orthorhombic HfNb3O8 in Cmmm | MACE-MPA-0 (machine-learned potential) | conventional cell volume: 297.9 Å³ | number of atoms in the cell: 24
YRu2P2 in P4/nmm | DFT-PBEsol | conventional cell volume: 155.1 Å³ | number of formula units Z: 2
NbMnSb in F-43m | DFT-r2SCAN | conventional cell volume (Z = 4): 225.0 Å³ | volume per atom: 18.75 Å³
trigonal AlGaInSb3 in P3m1 | PBE+D2 | conventional cell volume (Z = 1): 181.5 Å³ | volume per atom: 30.24 Å³
AlIn2Se2O2 in C2/m | DFT-r2SCAN | conventional cell volume: 246.2 Å³ | number of formula units Z: 2
monoclinic BaCdSb2Sr in Cm | DFT-r2SCAN | conventional cell volume: 727.5 Å³ | number of formula units Z: 4
trigonal SSe3W2 in P3m1 | PBE+D3(BJ) | conventional cell volume: 115.3 Å³ | number of formula units Z: 1
rhombohedral NiPt in R-3m | AM05 | conventional cell volume (hexagonal axes): 77.50 Å³ | number of atoms in the cell: 6